- Na3PO4 (Pmn21): r²SCAN effective hole mass parallel to a 11 m₀, mh* (∥ c) 21 m₀
- Rb2MgThSe4 (P2/m): r2SCAN+rVV10 effective hole mass parallel to a 0.62 m₀, out-of-plane hole effective mass (⊥ ab) 3.5 m₀, hole eff. mass (b direction) 4.2 m₀